DFT results

We ran r²SCAN+rVV10 on PbMoSe3 (Pma2) and found that its magnetic moment is 0.00 μB/formula unit.